DFT results

- CdB2ZrO6 in R-3: MACE-MPA-0 (machine-learned potential) volume of the unit cell (hexagonal axes) 343.1 Å³, number of formula units Z 3
- BC8 Ge: PW91 volume of the unit cell (16 atoms) 361.2 Å³
- Sb4Te3S3 in R3m: HSE06+D3 volume of the unit cell (hexagonal axes) 791.7 Å³, number of formula units Z 3
- CdHfO₃ in R3c: MACE-MPA-0 (machine-learned potential) volume of the unit cell (hexagonal axes, Z = 6) 390.9 Å³, volume per atom 13.03 Å³
- Mg3InS4 in P4/mmm: r2SCAN+rVV10 volume of the unit cell (8 atoms) 150.7 Å³
- CaTi₂N₃ in Immm: DFT (PBEsol) volume of the unit cell (12 atoms) 139.6 Å³
- FePt₂Ag in P4/mmm: EAM (force field) volume of the unit cell 56.60 Å³, number of atoms in the cell 4, volume per atom 14.15 Å³
- ZnCdSe₂ in P4/mmm: PET-OMat-S (machine-learned potential) volume of the unit cell 87.04 Å³, number of formula units Z 1
- CdZnSSe in P3m1: DFT (PBEsol) volume of the unit cell (4 atoms) 94.32 Å³
- KB₅C in P3₁: r2SCAN+rVV10 volume of the unit cell (Z = 3) 208.7 Å³
- Zr₂₃S₃₂ in P1: r2SCAN meta-GGA volume of the unit cell 1115 Å³, number of atoms in the cell 55
- PdZn2 in Fm-3m: r2SCAN meta-GGA volume of the unit cell (Z = 4) 203.1 Å³